{"formula": "Y2CoAuO6", "sg": "R-3", "xc": "PBEsol", "conventional cell volume (hexagonal axes, 30 atoms) [Å³]": 350.0}